r²SCAN+rVV10 gives triclinic KSb2Cl7 (P-1, No. 2) a ΔE_f of -1.35 eV/atom.

HSE06 predicts that Mo_i in rhombohedral YOF (remark: further charges may be stable) has a full width at half maximum of the emission band at 300 K for hole capture at charge +1 of 0.67 eV.

r²SCAN+rVV10 gives P63mc CdS(10-10) on R-3m LaSb5O12(10-11) a work of separation of 0.64 J m⁻², a shortest distance across the interface of 1.64 Å and a dipole-induced potential shift at the interface of -0.21 eV.

HSE06 predicts that Ta3Mo2Rh (P4/mmm) has a cell volume per atom of 16.3 Å^3/atom.

r2SCAN gives tetragonal TlEuMo2O8 (P4/nnc, No. 126) a m_e* in the ab plane of 6.0 m₀ and an electron effective mass along the c axis of 4.4 m₀.

r²SCAN and r²SCAN+rVV10 predicts that defect chalcopyrite CdGa2Te4 has a max. EO coefficient r_ij of 6.43 pm/V, a max. electro-optic FOM (n³r) of 165 pm/V and a largest electro-optic n³r normalised to the permittivity along the field of 14.5 pm/V.

r2SCAN gives Sr5CaZn6 (Cmmm) a 44 component of the elastic stiffness tensor in Voigt notation of 21.6 GPa, a 55 component of the elastic stiffness tensor in Voigt notation of 21.8 GPa and a 66 component of the elastic stiffness tensor in Voigt notation of 14.8 GPa.

r2SCAN predicts that tetragonal Fe2MoAl (P4/mmm, No. 123) has a density of states at the Fermi level of 0.67 per eV per atom.

HSE06 + SOC gives electrons in P-AuBr a Seebeck coefficient S at T = 600 K and doping concentration 1e+18 cm⁻³ of -621 μV K⁻¹, a Seebeck coefficient S at T = 600 K and doping concentration 1e+19 cm⁻³ of -426 μV K⁻¹, a Seebeck coefficient S at T = 600 K and doping concentration 1e+20 cm⁻³ of -251 μV K⁻¹ and a Seebeck coefficient S at T = 600 K and doping concentration 1e+21 cm⁻³ of -123 μV K⁻¹.

r2SCAN gives rhombohedral Hf3ZrNb8 (R3m, No. 160) a compression modulus of 147 GPa.

r2SCAN predicts that cubic Co5MnSe8 (F-43m, No. 216) has a Curie temperature (Tc) of 281 K and a bandwidth of spin-wave excitations of 48 meV.

r2SCAN gives cubic Sr2FeH6 (Fm-3m, No. 225) a ΔE_f of -0.58 eV/atom.

r²SCAN+rVV10 predicts that EuAl2Se4 (Cccm) (at 300 K) has a κ_L ∥ a (within one 100 nm grain) of 2.8 W m-1 K-1, a lattice contribution to the thermal conductivity along b within one grain of size 100 nm of 1.4 W m-1 K-1 and an intragrain lattice thermal conductivity along c for a grain size of 100 nm of 1.1 W m-1 K-1.

PET-OMat-S+D3(BJ) (machine-learned potential) gives a sheet of monoclinic HfTeSe4 (C2/m, No. 12) (1 layer) a cleavage energy of 0.37 J m⁻².

r2SCAN predicts that Ni5Rh2Pt5 (C2/m) has a magnetization M of 0.71 Bohr magnetons per atom.

r²SCAN+rVV10 with HSE06 band edges predicts that BiOBr on GaS (remark: this method failed a lab check: barrier for holes) has a VBO (GaS − BiOBr) of 1.112 eV.